Simulation summary

r²SCAN with HSE06 band edges gives a Dy vacancy in rhombohedral DyOF (growth conditions giving the lowest defect formation energy) a formation energy with Fermi level in mid gap of 1.73 eV.